DFT results

| compound | space group | theory | result |
|---|---|---|---|
| BaSnMoO6 | #149 | r2SCAN | unit-cell volume 141.2 Å³; number of atoms in the cell 9 |
| body-centered cubic Pd | - | GFN1-xTB (tight binding) | unit cell volume 31.61 Å³; number of atoms in the cell 2 |
| BaV2O6·H2O | #19 | r²SCAN+D4 | conventional cell volume 638.9 Å³; number of atoms in the cell 48 |
| TiCoRhIn | #216 | r2SCAN | unit cell volume (16 atoms) 238.7 Å³ |
| Ti3FeIrGa3 | #174 | PBEsol | unit-cell volume (Z = 1) 117.7 Å³ |
| PtPd3P | #12 | r2SCAN | cell volume V 302.0 Å³; number of formula units Z 4; volume per atom 15.10 Å³ |
| Si4CGe3 | #38 | GFN1-xTB (tight binding) | cell volume 315.0 Å³; number of atoms in the cell 16; volume per atom 19.69 Å³ |
| TiPdAu6 | #12 | PET-OMAD-S (machine-learned potential) | unit cell volume 261.3 Å³; number of formula units Z 2 |
| AcGeBO5 | #152 | r2SCAN | unit cell volume 307.9 Å³; number of atoms in the cell 24 |
| YSc3Te6 | #6 | r²SCAN+rVV10 | conventional cell volume (10 atoms) 312.8 Å³; volume per atom 31.28 Å³ |
| tetragonal K2SnBr6 | - | MACE-MPA-0 (machine-learned potential) | volume of the conventional unit cell 653.6 Å³; number of formula units Z 2 |
| Pb2SeTe | R-3m | PBEsol | conventional cell volume (hexagonal axes) 369.7 Å³; number of formula units Z 3 |
| Pa3Ge | #86 | r2SCAN | volume of the unit cell (32 atoms) 765.4 Å³ |
| ordered InP0.5As0.5 | #156 | PBEsol | cell volume V (4 atoms) 107.1 Å³ |
| Pb2ZnSTe2 | #139 | r2SCAN | unit cell volume 374.0 Å³; number of formula units Z 2 |
| Ni2Zn5 | #127 | r2SCAN | unit-cell volume 183.5 Å³; number of atoms in the cell 14 |
| ordered FrNa1.5Li0.5P | #6 | PBEsol | unit-cell volume 240.6 Å³; number of atoms in the cell 8; volume per atom 30.08 Å³ |
| LaMnCo2 | #59 | r2SCAN | cell volume V 154.5 Å³; number of formula units Z 2 |
| alpha-cristobalite GeO2 | #92 | r²SCAN+rVV10 | unit-cell volume 167.8 Å³; number of formula units Z 4; volume per atom 13.98 Å³ |
| antiperovskite Co3PdN | - | r2SCAN | cell volume (Z = 1) 54.45 Å³ |
| Au6InSn | #123 | MACE-MPA-0 (machine-learned potential) | cell volume V (8 atoms) 154.5 Å³; volume per atom 19.31 Å³ |
| cubic CaF2 | - | PBEsol | cell volume V (12 atoms) 158.8 Å³ |
| Ge4SiC3 | P3m1 | PBEsol | conventional cell volume 114.1 Å³; number of formula units Z 1 |
| TaWSe4 | #10 | LDA | cell volume (6 atoms) 120.0 Å³; volume per atom 20.00 Å³ |
| Hf2NbIn | #63 | r2SCAN | cell volume V 329.9 Å³; number of formula units Z 4 |
| Li4Mo3O8 | #5 | r²SCAN+U | volume of the conventional unit cell 324.0 Å³; number of formula units Z 2 |
| BeHgZn2Se2Te2 | #25 | PET-OMat-S+D3(BJ) (machine-learned potential) | cell volume 200.8 Å³; number of atoms in the cell 8 |
| Sr3Ca2Pt4Zn2P6 | #164 | r2SCAN | cell volume V 353.3 Å³; number of atoms in the cell 17 |
| GaAl2P2As | #44 | PBEsol | cell volume 253.9 Å³; number of formula units Z 2; volume per atom 21.16 Å³ |
| LiCoCrO4 | #76 | r2SCAN | volume of the unit cell (Z = 4) 259.8 Å³ |
| ThTiO4 | I41/a | r2SCAN | unit cell volume 314.4 Å³; number of atoms in the cell 24; volume per atom 13.10 Å³ |
| ordered Mg0.5Zn0.5S0.25Te0.75 | #8 | PBEsol | conventional cell volume (16 atoms) 445.4 Å³ |